First-principles data

Cu2Cr3NbS8 (space group Pmna, no. 53) was studied in r²SCAN, where its net moment per formula unit equals 0.00 μB.
LaTh3 (space group Pm-3m, no. 221) was studied in r²SCAN, where its net moment per formula unit equals 0.00 μB.
Y4CuCo3O12 (space group P-1, no. 2) was studied in r2SCAN+U, where its total spin moment equals 2.0 μB per formula unit.
FeC2N2Se2 (space group C2/m, no. 12) was studied in rVV10 (remark: not the ground state), where its total spin moment equals 4.00 μB per formula unit.
Within r2SCAN+rVV10, CoNiPd2 (space group P-6m2, no. 187) (remark: another spin order may be lower) is found to have a total magnetic moment of 3.34 μB/formula unit.
Within r²SCAN, BiBeO(PO4) (space group P3_1, no. 144) is found to have a total spin moment per formula unit of 0.00 μB.
Within PBE+U, CoMnMoO6 (space group P-42_1m, no. 113) is found to have a total magnetic moment of 6.00 μB/formula unit.
V3FeAl2C2 (space group P3m1, no. 156) was studied in SOGGA (remark: another spin order may be lower), where its magnetic moment equals 1.79 μB/formula unit.
InIr2Te4 (space group C2/m) was studied in r2SCAN+rVV10, where its net moment per formula unit equals 0.00 μB.
Within PBE+U, ScCo2NbO6 (space group R3, no. 146) is found to have a magnetic moment of 0.00 μB per formula unit.
Within r2SCAN+rVV10, FeNi2 (space group I4/mmm) is found to have a total magnetic moment of 4.14 μB/formula unit.
Ba2F5 (space group R-3m, no. 166) was studied in r2SCAN+rVV10, where its net magnetic moment equals 0.00 μB/formula unit.
Within r²SCAN, BaFeH8 (space group Amm2, no. 38) is found to have a total spin moment of 0.00 μB per formula unit.
Fe2Pt2Al (space group C2/m, no. 12) was studied in GGA-PBEsol (remark: another spin order may be lower), where its magnetic moment equals 5.53 μB/formula unit.
Within r2SCAN+U, BaV2O5(OH) (space group P1, no. 1) is found to have a total spin moment of 0.00 μB/formula unit.
Within HSEsol, LiCrAsBr (space group P3m1) (remark: another spin order may be lower) is found to have a net magnetic moment per f.u. of 3.0 μ_B.